Calculations on zinc-blende SiGe in F-43m with GFN1-xTB (tight binding) yield a volume of the unit cell of 185.2 Å³, a number of formula units Z of 4 and a volume per atom of 23.15 Å³.
Calculations on cubic IrCoAl2 in Fm-3m with DFT (PBEsol) yield a volume of the unit cell (Z = 4) of 199.0 Å³.
Calculations on tetragonal CrTaN2 in P4/mmm with DFT (r2SCAN) yield a volume of the unit cell of 40.23 Å³, a number of formula units Z of 1 and a volume per atom of 10.06 Å³.
With MS1, we obtain for cubic RuCoAl2 in Fm-3m a volume of the unit cell (Z = 4) of 197.7 Å³.
With r2SCAN+D3(BJ), we obtain for rhombohedral In2TeSe in R3m a volume of the unit cell (hexagonal axes) of 391.5 Å³ and a number of atoms in the cell of 12.
Calculations on rhombohedral LaCoAl4Ge2 in R-3m with DFT (r2SCAN) yield a volume of the unit cell (hexagonal axes, Z = 3) of 465.5 Å³.
Calculations on monoclinic Sr2CePtO6 in P2_1/c with r2SCAN+U yield a volume of the unit cell of 282.6 Å³ and a number of atoms in the cell of 20.
With r2SCAN+rVV10, we obtain for tungstenite (WS2) in P6_3/mmc a volume of the unit cell of 108.7 Å³ and a number of atoms in the cell of 6.
Calculations on hexagonal Nb2CuC in P6_3/mmc with PET-OMat-S (machine-learned potential) yield a volume of the unit cell of 113.9 Å³ and a number of formula units Z of 2.
Calculations on orthorhombic EuYAuTe3 in Cmcm with r2SCAN+rVV10 yield a volume of the unit cell (Z = 4) of 706.3 Å³.
Calculations on tetragonal TiNbO4 in I4_1/a with DFT (LDA) yield a volume of the unit cell (Z = 4) of 237.7 Å³ and a volume per atom of 9.905 Å³.
With r2SCAN+D3(BJ)-ATM, we obtain for orthorhombic ScIr2CuB2 in Cmmm a volume of the unit cell of 147.3 Å³ and a number of formula units Z of 2.
With DFT (r2SCAN), we obtain for rhombohedral Ba3Cr2S6 in R-3c a volume of the unit cell (hexagonal axes, 66 atoms) of 1573 Å³.
Calculations on orthorhombic Ti2MnIr2AuGa2 in Pmm2 with DFT (r2SCAN) yield a volume of the unit cell of 118.3 Å³ and a number of formula units Z of 1.
Calculations on NiAgAl3 in Cm with PET-OMat-S (machine-learned potential) yield a volume of the unit cell of 153.2 Å³ and a number of atoms in the cell of 10.
Calculations on Si3C in P-3m1 with PET-OMAD-S (machine-learned potential) yield a volume of the unit cell (8 atoms) of 116.2 Å³.